DFT results

orthorhombic ZrMnIr (Imma), biaxially strained by -0.75% in the (001) plane
functional: GGA-PBEsol
longest distance from Ir to its first shell of neighbours: 3.033 Å
strain normal to the (001) plane: 0.666 %